Simulation summary

| Compound | Space group | Method | Unit-cell volume (56 atoms) [Å³] |
|---|---|---|---|
| CuCr5S8 | F-43m | r2SCAN | 985.0 |